| crystal | space group | method | remark | result |
|---|---|---|---|---|
| Ce<sub>2</sub>BCN | No. 63 | r2SCAN+rVV10 | - | unit cell volume 288.8 Å³; number of formula units Z 4 |
| Os<sub>3</sub>Eu<sub>2</sub>B<sub>5</sub> | No. 5 | DFT (r2SCAN) | - | unit cell volume (20 atoms) 285.2 Å³ |
| Cs<sub>2</sub>Te | No. 62 | DFT (PBE) | - | unit cell volume (12 atoms) 657.1 Å³ |
| Pb<sub>3</sub>Pt<sub>2</sub>FeTh<sub>3</sub> | No. 174 | DFT (r2SCAN) | - | unit cell volume (Z = 1) 212.8 Å³; volume per atom 23.65 Å³ |
| Mg2SnSiN4 | I-4 | PBEsol+D3 | - | unit cell volume 196.2 Å³; number of formula units Z 2 |
| Hf4CN2 | Cmme | PET-OMAD-S (machine-learned potential) | - | unit cell volume 372.2 Å³; number of formula units Z 4; volume per atom 13.29 Å³ |
| AlRuCe<sub>2</sub>O<sub>6</sub> | No. 123 | SevenNet-l3i5 (machine-learned potential) | - | unit cell volume 116.7 Å³; number of formula units Z 1 |
| Hf<sub>2</sub>S<sub>3</sub>Te | No. 6 | r2SCAN+D3(BJ) | - | unit cell volume 150.0 Å³; number of formula units Z 1 |
| In<sub>3</sub>Ta<sub>2</sub>HfTi<sub>6</sub> | No. 65 | DFT (PBEsol) | - | unit cell volume (Z = 2) 434.4 Å³ |
| AlN | F-43m | SevenNet-0 (machine-learned potential) | - | unit cell volume (8 atoms) 85.19 Å³ |
| Ni<sub>9</sub>O<sub>10</sub> | No. 12 | PBE+U | - | unit cell volume (38 atoms) 379.2 Å³ |
| diamond cubic Si | Fd-3m | revPBE+D3 | D3 may have made this false | unit cell volume (8 atoms) 157.0 Å³ |
| Sc2GeS4 | Fd-3m | DFT (PBEsol) | - | unit cell volume 1219 Å³; number of atoms in the cell 56 |
| Pd<sub>2</sub>CrV<sub>5</sub> | No. 115 | DFT (r2SCAN) | doubtful | unit cell volume (Z = 1) 110.2 Å³ |
| In<sub>5</sub>B<sub>2</sub>P<sub>5</sub>As<sub>2</sub> | No. 44 | DFT (r2SCAN) | - | unit cell volume (28 atoms) 612.5 Å³; volume per atom 21.87 Å³ |
| Cu<sub>2</sub>SrSiSe<sub>4</sub> | No. 121 | DFT (PBEsol) | - | unit cell volume (16 atoms) 355.5 Å³ |